ScTi2Al3 (space group Imma) / r2SCAN / E_hull: 25 meV per atom / cohesive energy Ec: 4.46 eV/atom / total density of states (TDOS) at EF: 0.58 per eV per atom / unrenormalized Sommerfeld coefficient γ0: 8.22 mJ/(mol K²) / ρ_calc: 3.57 g/cm^3
Rb5Au4 (space group P21/c, #14) / r2SCAN / E_hull: 0.0 meV per atom / cohesive energy Ec: 2.24 eV/atom / total density of states (TDOS) at EF: 0.50 per eV per atom / unrenormalized Sommerfeld coefficient γ0: 10.53 mJ/(mol K²) / ρ_calc: 5.79 g/cm^3 / DFT+SOC formation energy: -0.260 eV/atom
UAu2Sn (space group I4/mmm, #139) / r2SCAN / E_hull: 0.0 meV per atom / cohesive energy Ec: 4.33 eV/atom / total density of states (TDOS) at EF: 0.42 per eV per atom / unrenormalized Sommerfeld coefficient γ0: 4.00 mJ/(mol K²) / ρ_calc: 14.03 g/cm^3 / DFT+SOC formation energy: -0.426 eV/atom
Na (space group Im-3m) / r2SCAN / Cv(50 K): 14.8 J/(mol K) / Cv(100 K): 21.5 J/(mol K) / Cv(200 K): 24.0 J/(mol K) / Cv(298 K): 24.5 J/(mol K) / Cv(600 K): 24.8 J/(mol K) / Cv(1000 K): 24.9 J/(mol K) [experiment: heat capacity 6.74 cal/(mol K) (bcc, 293 K)]